First-principles data

Task: estimate the GFN1-xTB (tight binding) result for hcp Ag (space group P63/mmc).
Answer: cell volume V (2 atoms) 37.88 Å³ and volume per atom 18.94 Å³